First-principles data

Ge1 O6 Si2 (space group I-42d)
functional: DFT-r2SCAN
unit cell volume: 542.2 Å³
number of atoms in the cell: 36

Mg1 Se1 Sn1 Te1 (space group P4/mmm)
functional: PET-OMat-S (machine-learned potential)
unit cell volume: 109.7 Å³
number of formula units Z: 1

cubic dititanium carbide
functional: DFT-r2SCAN
unit cell volume: 640.6 Å³
number of formula units Z: 16

LaScS3 (space group Pnma)
functional: DFT-r2SCAN
unit cell volume: 457.6 Å³
number of formula units Z: 4
volume per atom: 22.88 Å³